1. Al$_{4}$InCuS$_{8}$ [#160]: DFT (r2SCAN) (remark: signs depend on the cell's orientation) purely electronic Pockels coefficient r22 0.75 pm/V, purely electronic Pockels coefficient r51 -0.51 pm/V, purely electronic Pockels coefficient r33 0.52 pm/V, purely electronic Pockels coefficient r13 -0.52 pm/V
2. Zn2SeS [P3m1]: DFT (r2SCAN) (remark: signs depend on the cell's orientation) purely electronic Pockels coefficient r33 1.98 pm/V, purely electronic Pockels coefficient r13 -0.73 pm/V, purely electronic Pockels coefficient r51 -0.71 pm/V, purely electronic Pockels coefficient r22 0.18 pm/V
3. AlZnON [#29]: DFT (r2SCAN) (remark: signs depend on the cell's orientation) purely electronic Pockels coefficient r33 0.02 pm/V, purely electronic Pockels coefficient r51 0.08 pm/V, purely electronic Pockels coefficient r13 0.08 pm/V, purely electronic Pockels coefficient r23 0.30 pm/V, purely electronic Pockels coefficient r42 0.25 pm/V
4. VCu$_{3}$SeS$_{3}$ [#160]: DFT (r2SCAN) (remark: signs depend on the cell's orientation) purely electronic Pockels coefficient r13 0.46 pm/V, purely electronic Pockels coefficient r51 0.46 pm/V, purely electronic Pockels coefficient r33 0.04 pm/V, purely electronic Pockels coefficient r22 0.25 pm/V
5. C$_{6}$H$_{4}$Cu$_{2}$N$_{2}$S$_{2}$ [#40]: r2SCAN and r2SCAN+rVV10 (remark: signs depend on the cell's orientation) purely electronic Pockels coefficient r13 -4.06 pm/V, purely electronic Pockels coefficient r51 -2.43 pm/V, purely electronic Pockels coefficient r33 -0.69 pm/V, purely electronic Pockels coefficient r23 -0.30 pm/V, purely electronic Pockels coefficient r42 -0.19 pm/V
6. Zn$_{2}$K$_{2}$Si$_{8}$O$_{19}$ [#5]: DFT (r2SCAN) (remark: signs depend on the cell's orientation) purely electronic Pockels coefficient r12 -0.08 pm/V, purely electronic Pockels coefficient r43 -0.18 pm/V, purely electronic Pockels coefficient r22 0.21 pm/V, purely electronic Pockels coefficient r32 -0.18 pm/V, purely electronic Pockels coefficient r61 -0.08 pm/V, purely electronic Pockels coefficient r52 0.01 pm/V
7. Al$_{5}$Sb$_{3}$Se$_{3}$ [#25]: r2SCAN and r2SCAN+rVV10 (remark: signs depend on the cell's orientation) purely electronic Pockels coefficient r13 -1.97 pm/V, purely electronic Pockels coefficient r42 1.97 pm/V, purely electronic Pockels coefficient r51 -2.00 pm/V, purely electronic Pockels coefficient r23 2.06 pm/V, purely electronic Pockels coefficient r33 -0.46 pm/V
8. ScBi$_{2}$YO$_{6}$ [#146]: DFT (r2SCAN) (remark: signs depend on the cell's orientation) purely electronic Pockels coefficient r33 -1.07 pm/V, purely electronic Pockels coefficient r13 -1.04 pm/V, purely electronic Pockels coefficient r51 -1.09 pm/V, purely electronic Pockels coefficient r22 -0.25 pm/V, purely electronic Pockels coefficient r41 0.00 pm/V, purely electronic Pockels coefficient r11 -0.17 pm/V
9. AlLa$_{3}$O$_{6}$ [#36]: DFT (r2SCAN) (remark: signs depend on the cell's orientation) purely electronic Pockels coefficient r51 -0.33 pm/V, purely electronic Pockels coefficient r13 -0.33 pm/V, purely electronic Pockels coefficient r23 -0.15 pm/V, purely electronic Pockels coefficient r33 0.40 pm/V, purely electronic Pockels coefficient r42 -0.15 pm/V
10. As$_{2}$Te$_{2}$O$_{9}$ [#9]: DFT (r2SCAN) (remark: signs depend on the cell's orientation) purely electronic Pockels coefficient r33 0.90 pm/V, purely electronic Pockels coefficient r31 -0.35 pm/V, purely electronic Pockels coefficient r62 -0.31 pm/V, purely electronic Pockels coefficient r23 0.32 pm/V, purely electronic Pockels coefficient r53 -0.29 pm/V, purely electronic Pockels coefficient r21 -0.35 pm/V
11. CaCO$_{3}$ [#150]: DFT (r2SCAN) (remark: signs depend on the cell's orientation) purely electronic Pockels coefficient r11 -0.48 pm/V, purely electronic Pockels coefficient r41 0.00 pm/V
12. WCu$_{2}$Se$_{4}$ [#111]: r2SCAN and r2SCAN+rVV10 (remark: signs depend on the cell's orientation) purely electronic Pockels coefficient r41 -1.51 pm/V, purely electronic Pockels coefficient r63 -1.09 pm/V
13. In$_{2}$S$_{3}$ [#109]: r2SCAN and r2SCAN+rVV10 (remark: signs depend on the cell's orientation) purely electronic Pockels coefficient r33 -1.84 pm/V, purely electronic Pockels coefficient r51 0.42 pm/V, purely electronic Pockels coefficient r13 0.41 pm/V
14. ordered Na$_{0.25}$Li$_{0.75}$NH$_{2}$ [#82]: DFT (r2SCAN) (remark: signs depend on the cell's orientation) purely electronic Pockels coefficient r41 -0.11 pm/V, purely electronic Pockels coefficient r51 -0.06 pm/V, purely electronic Pockels coefficient r13 -0.06 pm/V, purely electronic Pockels coefficient r63 -0.11 pm/V
15. Re2O5(SO4)2 [Pba2]: r2SCAN and r2SCAN+rVV10 (remark: signs depend on the cell's orientation) purely electronic Pockels coefficient r51 -2.64 pm/V, purely electronic Pockels coefficient r42 -3.39 pm/V, purely electronic Pockels coefficient r23 -2.74 pm/V, purely electronic Pockels coefficient r13 -2.29 pm/V, purely electronic Pockels coefficient r33 0.49 pm/V
16. LBO (LiB3O5) [Pna21]: DFT (r2SCAN) (remark: signs depend on the cell's orientation) purely electronic Pockels coefficient r42 0.51 pm/V, purely electronic Pockels coefficient r51 -0.42 pm/V, purely electronic Pockels coefficient r23 0.50 pm/V, purely electronic Pockels coefficient r33 -0.05 pm/V, purely electronic Pockels coefficient r13 -0.44 pm/V
17. NH$_{4}$NaPO$_{3}$F·H$_{2}$O [#7]: r2SCAN and r2SCAN+rVV10 (remark: signs depend on the cell's orientation) purely electronic Pockels coefficient r42 -0.25 pm/V, purely electronic Pockels coefficient r33 0.31 pm/V, purely electronic Pockels coefficient r23 -0.26 pm/V, purely electronic Pockels coefficient r11 -0.55 pm/V, purely electronic Pockels coefficient r31 -0.05 pm/V, purely electronic Pockels coefficient r21 0.02 pm/V
18. GaRhTiMg [#216]: DFT (r2SCAN) (remark: signs depend on the cell's orientation) purely electronic Pockels coefficient r41 -0.25 pm/V
19. AuCuY$_{2}$O$_{4}$ [#187]: DFT (r2SCAN) (remark: signs depend on the cell's orientation) purely electronic Pockels coefficient r22 -0.18 pm/V
20. AlPO$_{4}$ [#4]: DFT (r2SCAN) (remark: signs depend on the cell's orientation) purely electronic Pockels coefficient r61 -0.20 pm/V, purely electronic Pockels coefficient r12 -0.20 pm/V, purely electronic Pockels coefficient r52 0.08 pm/V, purely electronic Pockels coefficient r63 0.08 pm/V
21. Sc$_{2}$Ba$_{2}$O$_{5}$ [#46]: DFT (r2SCAN) (remark: signs depend on the cell's orientation) purely electronic Pockels coefficient r33 -0.77 pm/V, purely electronic Pockels coefficient r13 0.54 pm/V, purely electronic Pockels coefficient r51 0.55 pm/V, purely electronic Pockels coefficient r42 0.48 pm/V, purely electronic Pockels coefficient r23 0.48 pm/V
22. Ca(AsF6)2 [I-42d]: DFT (r2SCAN) (remark: signs depend on the cell's orientation) purely electronic Pockels coefficient r41 -0.01 pm/V, purely electronic Pockels coefficient r63 -0.01 pm/V
23. La$_{4}$NS$_{3}$Cl$_{3}$ [#186]: DFT (r2SCAN) (remark: signs depend on the cell's orientation) purely electronic Pockels coefficient r33 -1.17 pm/V, purely electronic Pockels coefficient r13 0.29 pm/V, purely electronic Pockels coefficient r51 0.27 pm/V
24. SnNiHf half-Heusler: DFT (r2SCAN) (remark: signs depend on the cell's orientation) purely electronic Pockels coefficient r41 1.63 pm/V
25. ordered W$_{0.5}$Mo$_{0.5}$O$_{3}$ [#38]: DFT (r2SCAN) (remark: signs depend on the cell's orientation) purely electronic Pockels coefficient r33 0.00 pm/V, purely electronic Pockels coefficient r51 0.18 pm/V, purely electronic Pockels coefficient r23 -0.05 pm/V, purely electronic Pockels coefficient r42 -0.06 pm/V, purely electronic Pockels coefficient r13 0.12 pm/V
26. defect chalcopyrite Ga$_{2}$CdSe$_{4}$: r2SCAN and r2SCAN+rVV10 (remark: signs depend on the cell's orientation) purely electronic Pockels coefficient r41 3.07 pm/V, purely electronic Pockels coefficient r63 3.09 pm/V, purely electronic Pockels coefficient r13 0.66 pm/V, purely electronic Pockels coefficient r51 0.65 pm/V
27. InLa$_{3}$O$_{6}$ [#36]: DFT (r2SCAN) (remark: signs depend on the cell's orientation) purely electronic Pockels coefficient r33 0.49 pm/V, purely electronic Pockels coefficient r51 -0.24 pm/V, purely electronic Pockels coefficient r13 -0.25 pm/V, purely electronic Pockels coefficient r42 -0.03 pm/V, purely electronic Pockels coefficient r23 -0.03 pm/V
28. KNO2 [Cm]: DFT (r2SCAN) (remark: signs depend on the cell's orientation) purely electronic Pockels coefficient r42 -0.55 pm/V, purely electronic Pockels coefficient r21 -0.50 pm/V, purely electronic Pockels coefficient r62 -0.62 pm/V, purely electronic Pockels coefficient r11 -0.05 pm/V, purely electronic Pockels coefficient r13 0.43 pm/V, purely electronic Pockels coefficient r23 -0.46 pm/V